DFT results

With SevenNet-0 (machine-learned potential), we obtain for Ba₅Sr₂ (R3̄m, No. 166) a conventional cell volume (hexagonal axes) of 1198 Å³ and a number of formula units Z of 3.

With DFT-LDA, we obtain for AgGaHg₂Te₄ (I4̄2m, No. 121) a conventional cell volume of 505.6 Å³ and a number of atoms in the cell of 16.

Calculations on zinc-blende CdSe (F-43m) with PW91 yield a conventional cell volume of 236.2 Å³ and a number of atoms in the cell of 8.

With GGA-PBEsol, we obtain for AlBa₄InLa₂O₂ (I4/mmm, No. 139) a conventional cell volume of 577.2 Å³ and a number of formula units Z of 2.

With r²SCAN, we obtain for AlGa₂Rh₃Th₃ (Amm2, No. 38) a conventional cell volume of 366.7 Å³, a number of formula units Z of 2 and a volume per atom of 20.37 Å³.

With r²SCAN, we obtain for BRbSe₃ (P2₁/c, No. 14) a conventional cell volume (Z = 4) of 553.8 Å³ and a volume per atom of 27.69 Å³.

Calculations on Zn2PdPt3Si4 (C2) with PET-OMat-S (machine-learned potential) yield a conventional cell volume (20 atoms) of 327.6 Å³ and a volume per atom of 16.38 Å³.

Calculations on HfO₄Sn (P3̄m1, No. 164) with MACE-MPA-0 (machine-learned potential) yield a conventional cell volume (12 atoms) of 363.0 Å³.

Calculations on SnSi2O6 (C2/c) with r2SCAN+rVV10 yield a conventional cell volume (Z = 4) of 431.6 Å³.

Calculations on AuCoSn₈ (C222, No. 21) with GGA-PBEsol yield a conventional cell volume (Z = 2) of 462.9 Å³.

With PBE+D3(BJ), we obtain for CSi (P6₃/mmc, No. 194) a conventional cell volume (4 atoms) of 63.20 Å³ and a volume per atom of 15.80 Å³.

With r²SCAN, we obtain for B₃Ru₂ (P6₃/mmc, No. 194) a conventional cell volume of 93.50 Å³ and a number of atoms in the cell of 10.

With r²SCAN, we obtain for hexagonal LuSi₂ a conventional cell volume of 53.73 Å³ and a number of atoms in the cell of 3.

With r²SCAN, we obtain for Al₇Mn₂Ni₂ (C2/m, No. 12) (remark: doubtful: the cells may be in different spin or electronic states, so their differences needn't come from the stated change) a conventional cell volume of 292.1 Å³ and a number of formula units Z of 2.

Calculations on Ca3In2As4 (Pnnm) with GGA-PBEsol yield a conventional cell volume of 452.1 Å³, a number of formula units Z of 2 and a volume per atom of 25.12 Å³.

Calculations on InPd₂Ti₂ (P4/mbm, No. 127) with r²SCAN yield a conventional cell volume (Z = 2) of 169.4 Å³.

Calculations on Co₂Mo (Fd3̄m, No. 227) with EAM (force field) yield a conventional cell volume of 313.0 Å³ and a number of atoms in the cell of 24.

With GGA-PBE, we obtain for Ba₂GdInSe₅ (Cmc2₁, No. 36) a conventional cell volume (36 atoms) of 1117 Å³.

With r²SCAN, we obtain for B2NP (P-4m2) a conventional cell volume of 34.83 Å³ and a number of atoms in the cell of 4.

Calculations on smithsonite (CO₃Zn) with PET-OMAD-S (machine-learned potential) yield a conventional cell volume (hexagonal axes) of 280.0 Å³ and a number of formula units Z of 6.

Calculations on Ge₂S₆Sb₂Sn (R3m, No. 160) with rev-vdW-DF2 yield a conventional cell volume (hexagonal axes) of 766.2 Å³ and a number of formula units Z of 3.

Calculations on TiI2F2 (Immm) with r2SCAN+D4 yield a conventional cell volume (Z = 8) of 1097 Å³ and a volume per atom of 27.43 Å³.

Calculations on Mg₂O₄Sn (Pbam, No. 55) with SOGGA yield a conventional cell volume (14 atoms) of 155.4 Å³ and a volume per atom of 11.10 Å³.

With HSE, we obtain for AsB₄Sb₃ (R3m, No. 160) a conventional cell volume (hexagonal axes, 24 atoms) of 403.1 Å³.

With revPBE, we obtain for rutile MnF2 (P42/mnm) a conventional cell volume of 84.12 Å³ and a number of formula units Z of 2.

Calculations on CuGdMg (P6̄2m, No. 189) with r²SCAN yield a conventional cell volume (Z = 3) of 195.2 Å³.

Calculations on CoCu₃MnPd₃ (Pmm2, No. 25) with SevenNet-l3i5 (machine-learned potential) yield a conventional cell volume (8 atoms) of 109.2 Å³.

With GGA-PBEsol, we obtain for HgPbF6 (R-3) a conventional cell volume (hexagonal axes) of 391.4 Å³ and a number of formula units Z of 3.

Calculations on Cr₃NbS₈ (R3̄m, No. 166) with r²SCAN yield a conventional cell volume (hexagonal axes, Z = 3) of 679.0 Å³ and a volume per atom of 18.86 Å³.

Calculations on NbRu₆Ta₃ (Amm2, No. 38) with r²SCAN yield a conventional cell volume (20 atoms) of 313.4 Å³.

With r²SCAN, we obtain for CdHgTe₂ (P3m1, No. 156) a conventional cell volume of 141.2 Å³ and a number of formula units Z of 1.

Calculations on YRhAl (Pnma) with r²SCAN yield a conventional cell volume of 457.2 Å³ and a number of formula units Z of 8.